Calculations on TiZr3SeTe7 (space group Pm) with r²SCAN+D3(BJ) yield a unit cell volume of 350.3 Å³ and a number of formula units Z of 1.
Calculations on TaTe2Cl6 (space group C2/m) with r²SCAN+rVV10 yield a cell volume of 1087 Å³ and a number of atoms in the cell of 36.
With GGA-PBE, we obtain for indium (space group R-3m) a conventional cell volume (hexagonal axes) of 82.91 Å³ and a number of atoms in the cell of 3.
Calculations on Cu2ScGaS4 (space group I-4) with WC yield a unit cell volume (Z = 2) of 313.0 Å³.
With GGA-PBEsol, we obtain for AuPt (space group P-6m2) a cell volume (2 atoms) of 39.37 Å³ and a volume per atom of 19.69 Å³.
With r²SCAN, we obtain for Mo6OsGe (space group Pm-3) a conventional cell volume (Z = 1) of 121.9 Å³ and a volume per atom of 15.24 Å³.
With PET-OMat-S (machine-learned potential), we obtain for Co4CuAl3 (space group P4mm) a volume of the conventional unit cell (Z = 1) of 97.41 Å³ and a volume per atom of 12.18 Å³.
With optB86b-vdW+U, we obtain for 2H-copper gallium oxide a conventional cell volume (8 atoms) of 88.77 Å³.
With GGA-PBEsol, we obtain for ScTi4Mg5 (space group P4/mmm) a unit cell volume of 194.6 Å³ and a number of formula units Z of 1.
Calculations on Ba2NbSnO6 (space group P4/mmm) with GGA-PBEsol yield a conventional cell volume (Z = 1) of 143.2 Å³.
Calculations on InF3 (space group R-3c) with DFT-LDA yield a cell volume V (hexagonal axes) of 323.8 Å³ and a number of formula units Z of 6.
With TPSS, we obtain for rock-salt lead(II) selenide (space group Fm-3m) a volume of the unit cell (Z = 4) of 236.3 Å³.